First-principles data

formula, space group, theory, result
SiS2, P42/nmc, DFT-LDA, unit cell volume (6 atoms) 118.5 Å³; volume per atom 19.75 Å³
La2Ni3PtGe4, P-4m2, r2SCAN meta-GGA, unit-cell volume 175.9 Å³; number of atoms in the cell 10
monoclinic Cd3SbBr3, Pm, MACE-MPA-0 (machine-learned potential), cell volume (7 atoms) 276.1 Å³
orthorhombic CoHf3, Imm2, r2SCAN meta-GGA, cell volume (8 atoms) 154.0 Å³; volume per atom 19.25 Å³
rhombohedral AgAu, R-3m, MS2, "cell volume (hexagonal axes, 6 atoms) 101.6 Å³"
FeTiO3, Cmcm, r2SCAN+U, unit-cell volume 197.4 Å³; number of atoms in the cell 20
ScZrTi2As2, I4mm, DFT-LDA, unit cell volume 200.9 Å³; number of atoms in the cell 12
trigonal sodium sulphite, P-3, "PET-MAD (a learned potential that was trained on r2SCAN), at its own relaxed structure and not DFT's", volume of the unit cell (Z = 2) 153.6 Å³
tetragonal ZnCdMg2S4, P-4m2, PET-OMat-S+D3(BJ) (machine-learned potential), cell volume 177.8 Å³; number of formula units Z 1; volume per atom 22.22 Å³
ScLiSi2O6 pyroxene, C2/c, HSE06 hybrid DFT, unit cell volume 443.6 Å³; number of atoms in the cell 40
monoclinic Co6BP, C2, DFT (PBE), unit-cell volume (Z = 4) 320.0 Å³; volume per atom 10.00 Å³
rhombohedral Pd2KO3, R-3m, MACE-MPA-0 (machine-learned potential), cell volume (hexagonal axes) 628.2 Å³; number of formula units Z 6; volume per atom 17.45 Å³